Computed values

- potassium neptunium oxide (KNpO4) in Cmmm: DFT (r2SCAN) mean atomic volume 17.7 Å3/atom